crystal & space group & functional & remark & result \\
\hline
NiRh3As2 & P-4m2 & PBE & - & cell volume 85.32 Å³; number of atoms in the cell 6; volume per atom 14.22 Å³ \\
rhombohedral MgMn$_2$F$_6$ & R$\bar{3}$, #148 & r²SCAN+U & - & cell volume (hexagonal axes, Z = 3) 406.1 Å³; volume per atom 15.04 Å³ \\
monoclinic Lu$_4$PAsBi$_2$ & P2/m, #10 & BEEF-vdW & - & cell volume 209.9 Å³; number of formula units Z 1 \\
orthorhombic Cs$_2$NiRh$_2$Se$_4$ & Fmmm, #69 & r²SCAN+rVV10 & - & cell volume 975.6 Å³; number of formula units Z 4; volume per atom 27.10 Å³ \\
orthorhombic TlC$_2$O$_2$ & Fmmm, #69 & r²SCAN+rVV10 & - & cell volume (Z = 8) 658.4 Å³ \\
tetragonal LaMnAs & P4/nmm, #129 & r²SCAN+D3(BJ) & doubtful & cell volume 132.6 Å³; number of formula units Z 2 \\
zinc-blende GaSb & F-43m & LDA & - & cell volume (8 atoms) 221.1 Å³ \\
LiAsF4 & C2/m & r²SCAN+D3(BJ) & - & cell volume (Z = 2) 147.5 Å³ \\
Sc3Pd & Immm & PET-OMat-S (machine-learned potential) & - & cell volume 169.6 Å³; number of formula units Z 2 \\
trigonal Pt$_3$Cu$_2$ & P$\bar{3}$m1, #164 & MS0 & - & cell volume 67.53 Å³; number of atoms in the cell 5 \\
orthorhombic Mg$_2$GaGe & Amm2, #38 & r²SCAN & - & cell volume 157.6 Å³; number of atoms in the cell 8 \\
monoclinic InGa$_3$N$_3$As & Cm, #8 & r²SCAN & - & cell volume (16 atoms) 235.1 Å³ \\
YPtSn4 & Cmcm & r²SCAN & - & cell volume 592.6 Å³; number of atoms in the cell 24 \\
trigonal Hf$_2$SSe$_3$ & P3m1, #156 & MACE-MPA-0+D3(BJ) (machine-learned potential) & - & cell volume 139.9 Å³; number of formula units Z 1; volume per atom 23.32 Å³ \\
orthorhombic Sc$_4$CoPt$_3$ & Pmmm, #47 & r²SCAN & - & cell volume 138.1 Å³; number of atoms in the cell 8; volume per atom 17.26 Å³ \\
hexagonal WMnGaC & P$\bar{6}$m2, #187 & PET-OMat-S (machine-learned potential) & - & cell volume (8 atoms) 98.17 Å³ \\
tetragonal Cd$_4$HgTe$_5$ & I$\bar{4}$, #82 & PBEsol & - & cell volume 684.3 Å³; number of formula units Z 2; volume per atom 34.22 Å³ \\
beta-AgVO$_3$ & C2/m, #12 & r²SCAN & - & cell volume (Z = 8) 520.0 Å³ \\
spinel CuGa$_2$O$_4$ & - & SOGGA & - & cell volume 576.0 Å³; number of formula units Z 8 \\
Hf2ZrMoSi2 & Fmm2 & TM & - & cell volume 414.6 Å³; number of formula units Z 4 \\
CdRuPdIn & F-43m & AM05 & - & cell volume 261.6 Å³; number of formula units Z 4; volume per atom 16.35 Å³ \\
Heusler TiRu$_2$Sn & Fm$\bar{3}$m, #225 & PBEsol & - & cell volume 240.9 Å³; number of atoms in the cell 16 \\
orthorhombic InSe$_3$ & Cmcm, #63 & rev-vdW-DF2 & - & cell volume 384.3 Å³; number of atoms in the cell 16 \\
monoclinic CuGaW$_2$O$_8$ & P2, #3 & PBE+U & - & cell volume 135.2 Å³; number of formula units Z 1; volume per atom 11.27 Å³ \\
cubic TlBa$_2$NbO$_6$ & Fm$\bar{3}$m, #225 & HSE06 & - & cell volume 592.8 Å³; number of atoms in the cell 40 \\
scheelite-type CaWO$_4$ & - & PET-OMat-S+D3(BJ) (machine-learned potential) & - & cell volume 316.2 Å³; number of atoms in the cell 24 \\
tetragonal CsBaH$_3$ & P4/mbm, #127 & r²SCAN+rVV10 & - & cell volume (Z = 2) 267.5 Å³ \\
cubic KNaCdSn & F$\bar{4}$3m, #216 & PBEsol & - & cell volume 424.1 Å³; number of atoms in the cell 16; volume per atom 26.51 Å³ \\
monoclinic K$_2$Cu$_2$CrTe$_4$ & C2/m, #12 & r²SCAN+rVV10 & - & cell volume 479.7 Å³; number of atoms in the cell 18 \\
orthorhombic Ba$_6$SrMg$_2$Ca$_3$ & Imm2, #44 & HSE06 & - & cell volume (24 atoms) 1188 Å³ \\
rhombohedral MgAg$_4$Cd$_2$Sn & R$\bar{3}$m, #166 & PBE & - & cell volume (hexagonal axes, Z = 3) 479.8 Å³ \\
monoclinic RbFeTaSe$_3$ & P2$_1$/m, #11 & r²SCAN & - & cell volume (12 atoms) 291.5 Å³; volume per atom 24.29 Å³ \\